DFT results

Q: What does r2SCAN give for RbBe$_{4}$P$_{3}$ (P4/mmm)?
A: The effective mass of electrons is 0.40 m_e.

Q: What does r2SCAN give for CaGa$_{4}$S$_{7}$ (Pmn2$_{1}$)?
A: The effective mass of electrons is 0.49 m_e.

Task: estimate the r2SCAN+U result for SrV$_{2}$F$_{6}$ (P-31m).
Answer: effective mass of electrons 0.57 m_e

Task: estimate the r2SCAN+rVV10 result for C21H15NS (P-1).
Answer: effective mass of electrons 3.30 m_e

When TiO2 (anatase, I41/amd) is measured, the electron mass is 1 m_e (approximate).
Task: estimate the HSE06 result for TiO2 (P6222).
Answer: effective mass of electrons 1.13 m_e

Q: What does PBEsol+D3(BJ) give for SiBiTe$_{3}$ (R-3) (remark: doubtful)?
A: The effective mass of electrons is 0.09 m_e.

Task: estimate the r2SCAN result for Pb$_{3}$UO$_{6}$ (Pnma).
Answer: effective mass of electrons 12.00 m_e

Q: What does r2SCAN+rVV10 give for SnPtS4 (P-3m1)?
A: The effective mass of electrons is 0.44 m_e.

Q: What does r2SCAN+rVV10 give for Ba3GeI2 (Fddd)?
A: The effective mass of electrons is 0.43 m_e.

Q: What does r2SCAN give for bismuthyl fluoride (Pbcm)?
A: The effective mass of electrons is 0.52 m_e.

Q: What does r2SCAN give for ordered CuScSe$_{1.75}$S$_{0.25}$ (Imm2) (constrained to the Cu$_{4}$In$_{4}$Se$_{7}$S lattice) (remark: doubtful)?
A: The effective mass of electrons is 1.15 m_e.

Task: estimate the LDA result for Pb4CdS5 (R-3m) (remark: doubtful).
Answer: effective mass of electrons 0.16 m_e